[PET-OMAD-S+D3(BJ) (machine-learned potential)] pyrochlore La2Ti2O7 (Fd-3m): unit-cell volume (88 atoms) = 1109 Å³
[r2SCAN+U] Tl4CaPu3O12 (Im-3m): unit-cell volume (Z = 2) = 638.0 Å³
[r2SCAN meta-GGA] BeCdSn2Bi4 (I-4): cell volume V (Z = 2) = 550.8 Å³, volume per atom = 34.42 Å³
[r2SCAN meta-GGA] BaZnO2 (R-3m): volume of the conventional unit cell (hexagonal axes) = 266.5 Å³, number of atoms in the cell = 12
[MACE-MPA-0 (machine-learned potential)] GeC7 (P-43m): unit-cell volume = 56.72 Å³, number of atoms in the cell = 8, volume per atom = 7.090 Å³
[SevenNet-0 (machine-learned potential)] Zn2SnGeO6 (R3): volume of the conventional unit cell (hexagonal axes, 30 atoms) = 324.8 Å³
[r2SCAN meta-GGA] LaCu2 (P6/mmm): volume of the unit cell (Z = 1) = 61.89 Å³
[r2SCAN meta-GGA] Ca3MgCuSe5 (Imm2): volume of the conventional unit cell = 468.3 Å³, number of atoms in the cell = 20, volume per atom = 23.41 Å³
[PET-OMat-S (machine-learned potential)] Zr2CSi (R-3m): cell volume V (hexagonal axes) = 195.5 Å³, number of atoms in the cell = 12
[r2SCAN meta-GGA] Sc3Ni2ZnAl3 (P-62m): conventional cell volume = 146.4 Å³, number of atoms in the cell = 9
[DFT (PBEsol)] Ti6AlBSb (P-6): cell volume V = 141.5 Å³, number of atoms in the cell = 9
[DFT (PBEsol)] LaZnAl (P-6m2): cell volume (3 atoms) = 68.84 Å³
[r2SCAN+rVV10] MgZrFeGe2 (C2/m): volume of the unit cell = 329.0 Å³, number of atoms in the cell = 20
[SOGGA] In5P2As3 (C2): unit cell volume = 535.1 Å³, number of formula units Z = 2, volume per atom = 26.75 Å³
[EAM (force field)] ZrTiAg8 (C2/m): unit cell volume = 355.2 Å³, number of atoms in the cell = 20
[WC] RbRhSe2 (R-3m): unit-cell volume (hexagonal axes, Z = 3) = 282.3 Å³, volume per atom = 23.53 Å³
[SevenNet-l3i5 (machine-learned potential)] Sn4S7Se (R3m): volume of the unit cell (hexagonal axes) = 896.5 Å³, number of formula units Z = 3
[PET-MAD-S 1.6 (machine-learned potential)] SrAgIn2 (R-3m): volume of the conventional unit cell (hexagonal axes) = 338.1 Å³, number of atoms in the cell = 12, volume per atom = 28.18 Å³
[LAK] CdMoTeO6 (P-421m): unit cell volume = 261.4 Å³, number of atoms in the cell = 18
[DFT (PBEsol)] TlSbF6 (C2/m): cell volume = 400.7 Å³, number of formula units Z = 2
[r2SCAN+U] Sr2BiFeO6 (C2/m): cell volume = 265.0 Å³, number of atoms in the cell = 20, volume per atom = 13.25 Å³
[r2SCAN meta-GGA] Ta2Co2Pd (P4/mbm): unit cell volume = 141.5 Å³, number of formula units Z = 2, volume per atom = 14.15 Å³
[DFT (PBEsol)] CaO2 (I4/mmm): cell volume = 70.97 Å³, number of atoms in the cell = 6, volume per atom = 11.83 Å³
[TM] VRuCoSi3 (R3m): cell volume (hexagonal axes, 18 atoms) = 249.8 Å³, volume per atom = 13.88 Å³